Simulation summary

1. TaTc₂P in Fm-3m, cubic: GGA-PBE volumetric mass density 11.73 g/cm3, energy above the convex hull of competing phases 288 meV/atom, cohesive energy 6.62 eV/atom, DOS(EF) 0.28 per eV per atom
2. half-Heusler VCoSn: r²SCAN atomic volume 15.9 Å3/atom
3. Hg₄TaCl₆ in C2/m, monoclinic: r²SCAN+rVV10 principal plasma energy ratio ħω_p,mid/ħω_p,max 0.33
4. LiPbSbTe₃ in Cm, monoclinic: r²SCAN volumetric mass density 6.35 g/cm3, energy above the convex hull of competing phases 30 meV/atom, cohesive energy 2.78 eV/atom